Simulation summary

- C12H8Cl2N2O5 (#2): r2SCAN+rVV10 unit-cell volume 610.2 Å³, number of formula units Z 2
- CuAu-ordered InGaSb2: PBE+D3(BJ) conventional cell volume 127.5 Å³, number of formula units Z 1